crystal  space group  case  functional  remark  result  expt.
(3 1 1)-oriented 3C-metallic silver surface  -  4.9 Å film  r2SCAN  -  density of states within about 0.2 eV of the Fermi level 0.260 states/eV per atom  -
Rb3Ta(O2)4 (rubidium tetraperoxotantalate)  I-42m  at 300 K  r2SCAN  -  frequency below which heat is carried (50%) 37 cm-1  -
alpha-divanadium pentoxide  Pmmn  at 300 K  r2SCAN+rVV10  -  lattice thermal conductivity 6.9 W/(m K); isotopically pure lattice thermal conductivity 7.0 W/(m K); lattice thermal conductivity in 100 nm grains 5.3 W/(m K); lattice thermal diffusivity 2.9 mm²/s; isochoric heat capacity 2.39 MJ/(m³ K); heat capacity weighted anharmonic linewidth percent of frequency 2.4  thermal conductivity = 4.4 W/(m K) (298 K)
FeCo4Al5  P4/mmm  -  PBEsol+DMFT  -  largest lasting moment of a d shell in the paramagnet 0.473 μB; largest instantaneous moment of a d shell 1.671 μB; mass enhancement of the quasiparticles 1.488  -
K2Mg[B6O7(OH)6]2·4H2O  P-1  -  r2SCAN  -  elastic constant (C11) 47.0 GPa; elastic constant (C12) 15.3 GPa; elastic constant (C13) 17.1 GPa; elastic constant (C22) 56.1 GPa; elastic constant (C23) 17.3 GPa; elastic constant (C33) 48.6 GPa  -
K2NiF4-type caesium tetrachlorocadmate  -  -  r2SCAN+rVV10  -  highest phonon frequency 285 cm-1; highest longitudinal phonon frequency at gamma 269 cm-1; mean phonon frequency 109 cm-1; Debye temperature of the mean phonon frequency 208 K; widest phonon gap 8 cm-1; zero point energy 20.2 meV/atom  -
Ag2SbBr5  Cm  -  HSE06  -  computed least direct gap 3.08 eV; computed band gap with spin-orbit coupling 2.79 eV; computed least direct gap with spin-orbit coupling 3.04 eV  -
Zn6InGa8  R-3  -  r2SCAN  -  colour CIELAB (L*) 94; colour CIELAB (a*) 0.00; colour CIELAB (b*) -1; colour CIELAB (C*) 1  -
Fm-3m TiN(100) on R-3m SnSb2Te4(0001)  -  -  r2SCAN+rVV10  -  shortest distance across 3.06 Å; interface dipole -1.31 eV  -
AmCdBi2  I4/mmm  -  r2SCAN+rVV10  -  computed band gap 0.0 eV  -
PdGeAs2  Cc  -  r2SCAN+rVV10  -  computed band gap 0.0 eV  -
ZrGe2O6  Cm  -  PBEsol  doubtful  mean electron effective mass 0.84 m_e  -
C13H8AgF3N4O3S2  P-1  -  r2SCAN+rVV10  -  bulk over shear modulus 2.69; longitudinal sound speed 4.06 km/s; transverse sound speed 2.02 km/s; mean sound speed 2.27 km/s; Debye temperature 304 K; minimum lattice thermal conductivity 0.91 W/(m K)  -
SrPd2As2  I4/mmm  -  r2SCAN  -  states at the Fermi level 0.37 per eV per atom  -
BaLa2Te4  Pnma  -  r2SCAN+rVV10  -  band centre from the valence band top (filled shells, Te 5s) -10.11 eV; electrons per atom (filled shells, Te 5p) 4.8; band centre from the valence band top (filled shells, Te 5p) -1.77 eV  -
Pd8SiTe2  C2/m  -  r2SCAN  -  permittivity at 633 nm (ε1) -3.4; permittivity at 633 nm (ε2) 18  -
La2Ti2O5S2  I4/mmm  electrons in the conduction band  HSE06 with spin–orbit coupling  -  Seebeck coefficient at 600 K (doping 1e+18 per cm³) -628 μV/K; Seebeck coefficient at 600 K (doping 1e+19 per cm³) -430 μV/K; Seebeck coefficient at 600 K (doping 1e+20 per cm³) -233 μV/K; Seebeck coefficient at 600 K (doping 1e+21 per cm³) -57 μV/K  -
ilmenite-type magnesium titanium trioxide  -  Pd-on-Ti substitution (Pd_Ti), 1 in 8  r2SCAN  -  computed widest gap near the Fermi level 2.616 eV; computed gap between filled and empty levels 2.616 eV  undoped MgTiO3 (geikielite, R-3): band gap = 3.7 eV
NiPt2Au  P4mm  -  r2SCAN  -  unscreened plasma energy of free electrons 6.33 eV; least unscreened plasma energy over polarisations 5.64 eV; plasmonic quality −ε1/ε2 at 633 nm 0.83; sunlight absorbed by an opaque piece 27 %; daylight through a 10 nm film 23 %; width of hyperbolic range 0.00 eV  -
tantalum hemicarbide–6H-SiC(0001) interface  -  -  r2SCAN  -  interface energy 1.37 J/m²  -
amorphous Al0.5Sc0.5O0.91N0.39 on 4H-SiC  -  -  r2SCAN with hybrid band edges  a learned potential made the glass  hole barrier 1.025 eV  -
Sr(OH)2  Pnma  (101) surface, ending in half a plane of O over 2 H, from the bulk band edges  HSE06  -  surface ionization energy 6.5 eV  -
C8H4O4Zn  P2_1/c  -  r2SCAN+rVV10  -  hole mass (at 5° from [10−1]) 7.8 m_e; hole mass (along b) 8.3 m_e; hole mass (at 11° from [101]) 31 m_e  -
BaNiF6  R-3m  +3% biaxial strain in the (0001) plane  HSE06  doubtful  mean electron effective mass 2.20 m_e  -